When a (110) surface slab of BaPdS$_2$ (thickness of about 11 Å, with substitution of the outermost Ba by Ca) is calculated with GGA-PBEsol, the EA is 3.8 eV.

We ran r2SCAN+rVV10 on Sb$_4$As$_3$ (R$\bar{3}$m) and found that its volume is 27 Å³/atom.

When LiRuO$_2$ (Pnnm) is calculated with r2SCAN meta-GGA, the electric field gradient V$_{zz}$ at Li is -0.07 ×10²¹ V/m², the quadrupole asymmetry parameter for lithium is 0.25, the magnitude of the Li quadrupole coupling constant is 0.069 MHz, the highest-frequency Li NQR line is 0.035 MHz, the electric field gradient V$_{zz}$ at Ru is -10.4 ×10²¹ V/m² and the quadrupole asymmetry parameter for ruthenium is 0.52.

When CsIrS2 (R3m) is calculated with PET-OMAD-S (machine-learned potential), the lowest zone-centre optic mode frequency (negative when imaginary) is 66.68 1/cm, the direction-averaged lattice contribution to the thermal conductivity at 300 K is 8.812 W m⁻¹ K⁻¹, the phonon thermal conductivity perpendicular to the c-axis at 300 K is 12.03 W m⁻¹ K⁻¹, the lattice contribution to the c-axis thermal conductivity at 300 K is 2.369 W m⁻¹ K⁻¹ and the isotopically pure lattice thermal conductivity κ$_{pure}$ at 300 K, averaged over x, y and z is 8.932 W m⁻¹ K⁻¹.

We ran r2SCAN meta-GGA on Y$_{11}$Co$_4$Al$_9$ (Cmmm) and found that its minimum yttrium–cobalt bond distance d$_{min}$ is 2.70 Å, its minimum cobalt–aluminum bond distance d$_{min}$ is 2.75 Å and its minimum yttrium–aluminum bond distance d$_{min}$ is 3.06 Å.

We ran r2SCAN meta-GGA on YbAuGaAl2 (I4mm) and found that its average volume of ytterbium atoms by Bader partitioning is 16.8 Å³, its average volume of gold atoms by Bader partitioning is 33.1 Å³, its average volume of gallium atoms by Bader partitioning is 26.3 Å³ and its average volume of aluminum atoms by Bader partitioning is 10.1 Å³.

We ran r2SCAN meta-GGA on KYSiS4 (P21) and found that its ε$_s$ is 9.

We ran r2SCAN+rVV10 on tetragonal TlInTe$_2$(100) covered by orthorhombic ZrSi$_2$(021) and found that its shortest distance across the interface is 2.60 Å and its dipole potential step across the interface is 0.215 eV.

We ran r2SCAN meta-GGA on BaAg3ZnTa3O12 (R-3) and found that its maximum magnetic moment on an individual atom is 0.32 μB, its saturation magnetic polarisation J$_s$ is 0.10 T, its magnitude of the spin polarisation of the Fermi-level density of states is 100 % and its ferromagnetic stabilization energy relative to the lowest competing magnetic order is 5 meV per magnetic atom.

We ran r2SCAN meta-GGA on AcH2 (Fm-3m) and found that its formation enthalpy is -0.7 eV per atom.

When electron transport in tetragonal SrHfO$_3$ is calculated with HSE06+SOC, the Seebeck coefficient (1e+18 cm⁻³ doping, 600 K) is -584 μV/K, the Seebeck coefficient (1e+19 cm⁻³ doping, 600 K) is -388 μV/K, the Seebeck coefficient (1e+20 cm⁻³ doping, 600 K) is -210 μV/K and the Seebeck coefficient (1e+21 cm⁻³ doping, 600 K) is -80 μV/K.

We ran HSE06 hybrid DFT on K$_3$Li$_2$AuF$_9$ (C2/m) and found that its calculated bandgap is 2.0 eV.

When Zr$_4$Pd$_4$In$_2$BiSb (I$\bar{4}$) is calculated with HSE06 hybrid DFT, the calculated bandgap is 0.6 eV.

We ran GGA-PBEsol on Hf$_2$NbTe$_2$ (I4/mmm) and found that its electron-phonon resistivity at 300 K along the direction of highest conductivity is 22.17 μΩ·cm, its ratio of the resistivity along the least conductive direction to that along the most conductive is 3.34, its Ziman resistivity ρ$_e$-ph at T = 77 K is 4.94 μΩ·cm, its phonon-limited temperature coefficient of resistivity α (300 K) is 0.356 % per K, its electron mean free time in the Drude model at 300 K is 12.7 fs and its unscreened plasma energy ħω_p calculated with the PBEsol functional is 3.65 eV.

We ran G0W0+BSE on CaZrSi$_2$O$_7$ (C2) and found that its binding energy E$_b$ of the lowest-energy direct exciton is 1.371 eV, its lowest optically allowed excitonic transition energy is 6.727 eV and its 589 nm refractive index with excitonic contributions included is 1.776. Experimentally, CaZrSi2O7 (C2) has a refractive index of 1.736 (gittinsite, at 589 nm).

When YClI$_2$ (C2/m) is calculated with rVV10, the hole effective mass (harmonic mean over directions) is 0.933 m₀, the isotropic shear modulus μ (Hill approximation) is 4.73 GPa, the Young's modulus (Voigt–Reuss–Hill average) is 12.45 GPa, the highest zone-center phonon frequency of the computed cell is 247.2 1/cm and the Poisson's ratio (Voigt–Reuss–Hill average) is 0.316.

When AgCuCo$_2$O$_4$ (R$\bar{3}$m) is calculated with r2SCAN+U, the volumetric mass density is 7.07 g/cm³ and the energy above the convex hull of competing phases is 14 meV per atom.

When C$_4$H$_{12}$Br$_6$O$_4$Ta$_2$ (P$\bar{1}$) (under biaxial strain of -3% in the (001) plane) is calculated with HSE06+D3, the largest Ta–ligand distance in the first coordination shell is 1.813 Å and the (001) out-of-plane strain is 1.224 %.

When the InSe(0001) (P6$_3$/mmc)/monoclinic SrAl$_4$O$_7$(100) heterojunction is calculated with r2SCAN+rVV10 with HSE06 band edges, the E$_v$(InSe) - E$_v$(SrAl$_4$O$_7$) is 0.857 eV and the E$_c$(InSe) - E$_c$(SrAl$_4$O$_7$) is -3.61 eV.

When Cr3S4 (I41/amd) (double counting: fixed, bands: pbesol, kelvin: 600) is calculated with PBEsol+DMFT at 600 K with a fixed double counting, paramagnetic, the band gap of the paramagnetic state from DMFT is 0.0 eV, the largest dynamically screened local magnetic moment along a single axis in the paramagnetic phase (DMFT) is 3.88 μB and the largest equal-time local moment ⟨m_z²⟩^(1/2) from dynamical mean-field theory (DMFT) is 4.00 μB.

We ran r2SCAN meta-GGA on AgTe2O6 (P-31m) and found that its elastic modulus c$_{11}$ is 200 GPa, its elastic modulus c$_{12}$ is 134 GPa, its elastic modulus c$_{13}$ is 38.7 GPa, its elastic modulus c$_{33}$ is 59.5 GPa, its elastic modulus c$_{44}$ is 7.8 GPa and its elastic modulus c$_{15}$ is -1.9 GPa.

We ran r2SCAN shifted to the HSE06 gap on AmTeO$_5$ (P$\bar{1}$) and found that its n (λ = 589 nm, E at 34° to c) is 2.17, its refractive index at 589 nm for light polarized at 56° to a is 2.23 and its refractive index at 589 nm for light polarized at 34° to a is 2.53.

When SnSe (Pnma) is calculated with r2SCAN+rVV10, the electron affinity of an isolated layer is 3.25 eV, the layer thickness d (between outermost atomic centres) is 2.93 Å, the bulk interlayer spacing is 5.76 Å and the nearest atom-pair distance across the interlayer gap is 3.48 Å.

We ran r2SCAN meta-GGA on VCrPt$_2$ (P4/mmm) and found that its electric field gradient V$_{zz}$ at V is 1.91 ×10²¹ V/m², its quadrupole asymmetry parameter for vanadium is 0.00, its magnitude of the V quadrupole coupling constant is 2.40 MHz, its highest-frequency V NQR line is 0.515 MHz, its electric field gradient V$_{zz}$ at Cr is 0.49 ×10²¹ V/m² and its quadrupole asymmetry parameter for chromium is 0.00.